When HfNi₄Ru in F4̄3m, #216 is calculated with DFT (r2SCAN), the saturation magnetic polarisation J_s is 0.41 T and the spin polarization at E_F is -66 %.
We ran r²SCAN+U on SrCa₇Mn₈O₂₁ in P1, #1 and found that its saturation magnetic polarisation J_s is 0.80 T and its spin polarization at E_F is 100 %.
We ran r²SCAN+rVV10 on C14H24Cu2O18 in P-1 and found that its saturation magnetic polarisation J_s is 0.045 T.
We ran DFT (r2SCAN) on Sr₂MgNbO₆ in Fm3̄m, #225 and found that its saturation magnetic polarisation J_s is 0.091 T and its spin polarization at E_F is -92 %.
We ran DFT (r2SCAN) on BaSrRh₂Sn₂ in P4mm, #99 and found that its saturation magnetic polarisation J_s is 0.025 T and its spin polarization at E_F is 23 %.
When Li₂Mn₃CrO₈ in C2/m, #12 is calculated with r²SCAN+U, the saturation magnetic polarisation J_s is 0.59 T.
When Fe₃Al₂ in Fdd2, #43 is calculated with DFT (r2SCAN), the saturation magnetic polarisation J_s is 1.34 T and the spin polarization at E_F is -58 %.
We ran r²SCAN+rVV10 on Eu₃Si₂As₄ in P2₁/c, #14 and found that its saturation magnetic polarisation J_s is 1.11 T and its spin polarization at E_F is 85 %.
When MgFe₆P₄ in P6̄m2, #187 is calculated with DFT (r2SCAN), the saturation magnetic polarisation J_s is 0.51 T and the spin polarization at E_F is -44 %.
When NbMoNi₁₄ in P4/mmm, #123 is calculated with DFT (r2SCAN), the saturation magnetic polarisation J_s is 0.26 T and the spin polarization at E_F is -78 %.
We ran DFT (r2SCAN) on VMnSi₄ in C2/m, #12 and found that its saturation magnetic polarisation J_s is 0.11 T and its spin polarization at E_F is -9 %.
When TlCu(CO₃)(OH) in P6₃/m, #176 is calculated with r²SCAN+rVV10, the saturation magnetic polarisation J_s is 0.11 T.